{"formula": "ZnGeN2", "sg": "I-42d", "xc": "HSE", "theoretical band gap Eg [eV]": 3.00, "experiment": "ZnGeN2 (orthorhombic, Pna21): band gap 3.3 eV (direct)"}
{"formula": "tantalum manganese selenide Ta2MnSe4", "sg": "C2/m", "case": "parallel spin alignment", "xc": "LDA", "theoretical band gap Eg [eV]": 0.00}
{"formula": "wurtzite CdO", "case": "under uniaxial strain of +1% in the [1-100] direction", "xc": "HSE", "theoretical band gap Eg [eV]": 0.87, "experiment": "unstrained CdO (phase not stated): band gap 0.84 eV (indirect)"}
{"formula": "RbLi2P", "sg": "R-3m", "xc": "sX-LDA", "theoretical band gap Eg [eV]": 0.77}
{"formula": "Yb2CuOsO6", "sg": "C2/m", "xc": "HSE", "theoretical band gap Eg [eV]": 0.69}
{"formula": "C17H10N4O5", "sg": "C2/c", "xc": "HSE", "theoretical band gap Eg [eV]": 2.86}
{"formula": "lithium tin iodide LiSn2I5", "sg": "C2", "xc": "HSE", "theoretical band gap Eg [eV]": 1.70}
{"formula": "Pd(AsF6)2", "sg": "P-1", "xc": "HSE", "theoretical band gap Eg [eV]": 4.28}
{"formula": "intermetallic TaHfMoRh", "sg": "P4mm", "case": "lattice fixed to that of TaNbMoRh", "xc": "r²SCAN", "theoretical band gap Eg [eV]": 0.00}
{"formula": "intermetallic ScZrAu6", "sg": "P4/mmm", "case": "lattice fixed to that of ScZrRh6", "xc": "HSE", "theoretical band gap Eg [eV]": 0.00}
{"formula": "scandium hafnium vanadium oxide Sc2HfVO", "sg": "P4/mmm", "xc": "GGA-PBEsol", "remark": "not the ground state", "theoretical band gap Eg [eV]": 0.00}
{"formula": "calcium yttrium scandium telluride Ca3Y2ScTe6", "sg": "C2/m", "xc": "r2SCAN+rVV10", "theoretical band gap Eg [eV]": 0.00}
{"formula": "Ba3Si6O12N2", "sg": "P-3", "xc": "GW (G0W0@r2SCAN)", "theoretical band gap Eg [eV]": 7.57, "experiment": "optical gap 5.25 eV (powder, Tauc plot with exponent 1/2, diffuse reflectance)"}
{"formula": "rubidium rhodium plutonium sulfide RbRhPuS3", "sg": "P2_1/m", "xc": "HSE", "theoretical band gap Eg [eV]": 0.00}
{"formula": "Y3Cu8Zn3", "sg": "Immm", "xc": "r²SCAN", "theoretical band gap Eg [eV]": 0.00}
{"formula": "low-pressure Mg3BN3", "xc": "HSE", "theoretical band gap Eg [eV]": 2.53}
{"formula": "C9H9BrN2O4", "sg": "P-1", "xc": "HSE", "theoretical band gap Eg [eV]": 3.35}
{"formula": "Na2SeO4", "sg": "Fddd", "xc": "GW (G0W0@r2SCAN)", "theoretical band gap Eg [eV]": 7.47}
{"formula": "Ti3Pt2Ga", "sg": "P4/mmm", "xc": "HSEsol", "theoretical band gap Eg [eV]": 0.00}
{"formula": "barium scandium hafnium oxide BaSc2HfO6", "sg": "P4/mmm", "xc": "r²SCAN", "theoretical band gap Eg [eV]": 1.89}
{"formula": "vanadium sulfide VS", "sg": "P6_3/mmc", "xc": "r²SCAN", "theoretical band gap Eg [eV]": 1.20}
{"formula": "rutile MgF2", "sg": "P4_2/mnm", "case": "+1.5% [001]/[110] shear strain", "xc": "HSE06@PBE", "theoretical band gap Eg [eV]": 9.34, "experiment": "unstrained MgF2 (P42/mnm): band gap 12.2 eV"}
{"formula": "CoRuAlGe", "sg": "F-43m", "xc": "HSE", "theoretical band gap Eg [eV]": 0.00}
{"formula": "RbCeCuSe3", "sg": "Cmcm", "xc": "r2SCAN+rVV10", "theoretical band gap Eg [eV]": 0.80}
{"formula": "CaPt2GeSi", "sg": "P4/nmm", "xc": "HISS", "theoretical band gap Eg [eV]": 0.00}
{"formula": "Pd2PtPb", "sg": "P4/mmm", "xc": "HSE", "theoretical band gap Eg [eV]": 0.00}
{"formula": "SrLaGaTcO6", "sg": "P-43m", "xc": "HSE", "theoretical band gap Eg [eV]": 2.71}
{"formula": "titanium lead boride Ti2PbB", "sg": "Cmcm", "xc": "r²SCAN", "theoretical band gap Eg [eV]": 0.00}
{"formula": "CeHgSbO", "sg": "P4/nmm", "xc": "HSE", "theoretical band gap Eg [eV]": 0.45}
{"formula": "Hf2BN", "sg": "Cmcm", "xc": "r²SCAN", "theoretical band gap Eg [eV]": 0.00}
{"formula": "cesium sodium uranium selenide Cs2Na2USe4", "sg": "C2/m", "xc": "r2SCAN+rVV10", "theoretical band gap Eg [eV]": 0.97}
{"formula": "Fr5HF4", "sg": "I4/m", "xc": "HSE", "theoretical band gap Eg [eV]": 3.87}